Computed values

Compound  Space group  System  Theory  Result  measured
Co5H  P-1  transition: Curie  PBE force theorem  Curie-Weiss temperature ΘCW from force-theorem exchange parameters 1539 K; magnon bandwidth from the magnetic force theorem 698 meV; spin-wave stiffness constant (magnetic force theorem) 711 meV Å²  -
Ge1 Mn1 Y1  P4/nmm  transition: Néel  PBE force theorem  Curie-Weiss temperature ΘCW from force-theorem exchange parameters 32 K  -
Mn1 Tc3 V2  P3̄m1  transition: Curie  PBE force theorem  Curie-Weiss temperature ΘCW from force-theorem exchange parameters 124 K  -
Co15 Y2 Zn2  R3̄m  transition: Curie  PBE force theorem  Curie-Weiss temperature ΘCW from force-theorem exchange parameters 1252 K; magnon bandwidth from the magnetic force theorem 632 meV; spin-wave stiffness constant (magnetic force theorem) 599 meV Å²  -
Fe1 H1 Mn4  I4/m  transition: Néel  PBE force theorem  Curie-Weiss temperature ΘCW from force-theorem exchange parameters -912 K  -
F6 K2 Mn1 Pd1  P4/m  transition: Néel  PBE force theorem  Curie-Weiss temperature ΘCW from force-theorem exchange parameters -258 K; magnon bandwidth from the magnetic force theorem 404 meV; force-theorem magnon velocity 33.3 km/s  -
Ni2PdO3  P-3m1  transition: Néel  PBE force theorem  Curie-Weiss temperature ΘCW from force-theorem exchange parameters -451 K; magnon bandwidth from the magnetic force theorem 453 meV; force-theorem magnon velocity 125.6 km/s  -
spinel magnesium thiochromite  -  transition: Curie  PBE force theorem  Curie-Weiss temperature ΘCW from force-theorem exchange parameters 76 K  -
As1 Mn1 O7 V1  P1  transition: Néel  PBE force theorem  Curie-Weiss temperature ΘCW from force-theorem exchange parameters -111 K  -
Co3 Fe1 Mn1  R3m  transition: Curie  PBE force theorem  Curie-Weiss temperature ΘCW from force-theorem exchange parameters 1498 K; magnon bandwidth from the magnetic force theorem 919 meV; spin-wave stiffness constant (magnetic force theorem) 402 meV Å²  -
wurtzite MnO  P63mc  transition: Néel  PBE force theorem  Curie-Weiss temperature ΘCW from force-theorem exchange parameters -1723 K  MnO (fcc, Fm-3m): Curie-Weiss temperature = -610 K
Ca1 Ir1 Mn1 O6  P312  transition: Néel  PBE force theorem  Curie-Weiss temperature ΘCW from force-theorem exchange parameters -520 K; magnon bandwidth from the magnetic force theorem 184 meV; force-theorem magnon velocity 15.2 km/s  -
FePdCu  Imm2  transition: Curie  PBE force theorem  Curie-Weiss temperature ΘCW from force-theorem exchange parameters 1162 K; magnon bandwidth from the magnetic force theorem 263 meV; spin-wave stiffness constant (magnetic force theorem) 507 meV Å²  -
WMn2Co4Ge  I41/amd  transition: Curie  PBE force theorem  Curie-Weiss temperature ΘCW from force-theorem exchange parameters 1073 K; magnon bandwidth from the magnetic force theorem 536 meV; spin-wave stiffness constant (magnetic force theorem) 438 meV Å²  -
Sr2CrRuO6  I4/m  transition: Curie  PBE force theorem  Curie-Weiss temperature ΘCW from force-theorem exchange parameters -640 K  -